Calculated properties

compound, symmetry, system, functional, remark, result
Ni3AuC, Pm-3m, 197Au Mössbauer spectrum, r2SCAN, -, quadrupole splitting (Au) 0.00 mm/s
amorphous Si4O5N2, -, "Ga on Si's site, mean over sites", HSE06, this method failed its lab check in oxides; a learned potential made the glass; HSE06 spreads holes too much in silica; the carrier often lies away from the defect, transition level above valence band (0/-1) 0.88 eV; transition level below conduction band (0/-1) 4.57 eV
CoPd₃Ni₄, "C2/m, #12", "substitutional zinc impurity at the cobalt site (Zn_Co), sublattice concentration 1/4", r2SCAN+rVV10, -, density of states within about 0.4 eV of the Fermi level 0.987 states/eV per atom; spin polarisation near the Fermi level -69.81 %; net spin moment of the cell 22.26 μB; largest spin moment on one atom 2.201 μB
MgAgCl₃, "R-3, #148", -, PBEsol, -, electron effective mass 0.32 electron masses
LaRhAl, "Pnma, #62", -, r2SCAN, -, volume 20.9 Å³ per atom
Ti₃Al, "I4/mmm, #139", -, r2SCAN, -, absorption of a small sphere in water (400 to 700 nm) 14 μm²/μm³; absorption of a small sphere in water (700 to 1350 nm) 4.3 μm²/μm³
LiAsF₆, "Fm-3m, #225", -, DD-PBE0, -, calculated smallest direct gap 12.98 eV
Na₅H₇Se₄O₁₈, "P-1, #2", -, r2SCAN, -, electron density of states mass 0.60 m_e; effective density of conduction states at 300 K 1.2e+19 per cm³; distance to the next conduction band 1.04 eV; hole mass 12 m_e; hole density of states mass 14 m_e; effective density of valence states at 300 K 1.3e+21 per cm³
BiInSn6Te8, Fm-3m, -, r2SCAN+rVV10, -, density 6.68 g/cm³; cohesive energy 3.16 eV/atom; states at Fermi level 0.003 per eV per atom
titanium lead oxide glass (Ti₀.₅₉Pb₀.₄₁O₁.₅₉), -, -, r2SCAN+rVV10, a learned potential made the glass; this method failed its lab check; its conductivities tend to be low, Allen-Feldman thermal conductivity at 300 K 0.665 W/(m K); thermal diffusivity at 300 K 0.298 mm²/s
Sr₅Fe₄MoO₁₅, "C2/m, #12", -, r2SCAN+U, -, mean Bader basin volume (Sr) 15.5 Å³; mean Bader basin volume (Fe) 7.0 Å³; mean Bader basin volume (Mo) 8.1 Å³; mean Bader basin volume (O) 12.3 Å³
LaY₂Se₃, "P-3m1, #164", -, r2SCAN+rVV10, -, states at the Fermi level per eV per atom of its element (La 5d) 0.88; states at the Fermi level per eV per atom of its element (La 4f) 0.24; states at the Fermi level per eV per atom of its element (Y 4d) 0.78; states at the Fermi level per eV per atom of its element (Se 4p) 0.074